Simulation summary

Within RPBE, the PdInSn (101) surface (space group #131) is found to have an adsorption energy of C by RPBE of 4.56 eV, an adsorption energy of CH3 by RPBE of 0.88 eV and an adsorption energy of C less that of CH3 by RPBE of 3.68 eV.